Simulation summary

[r2SCAN+rVV10] monoclinic PSbTe₂Y₄ (space group P2/m, no. 10): unit-cell volume (8 atoms) = 220.5 Å³